Q: What does DFT-PBE give for NiMnFeF6 [P312]?
A: The magnetic moment is 7.02 μB/formula unit.

Q: What does DFT-r2SCAN give for Ag2Hg2PdF18 [P-3]?
A: The magnetic moment is 0.00 μB/formula unit.